## low quartz (SiO2), As–F defect pair (As_{Si}–F_{i})
PBE0 results
remark: F_i can rearrange into a lower defect
Eb for As_{Si}^{•} + F_{i}^{×} → (As_{Si}–F_{i})^{•} (positive means attraction): 0.01 eV
Eb for As_{Si}^{•} + F_{i}′ → (As_{Si}–F_{i})^{×} (positive means attraction): 1.85 eV